First-principles data

When V2FeNi6 in No. 12 is calculated with r²SCAN, the total spin moment per formula unit is 2.05 μB.
When Hf3Ni3Sb4 in No. 220 is calculated with r²SCAN+rVV10, the magnetic moment per formula unit is 0.00 μB.